At the SevenNet-0 (machine-learned potential) level, Mo4HfSiN2 [P-6m2] shows a cell volume V (Z = 1) of 109.7 Å³.

At the HISS level, Ba2SrGaO [P4/mmm] shows a volume of the conventional unit cell of 152.2 Å³, a number of formula units Z of 1 and a volume per atom of 30.43 Å³.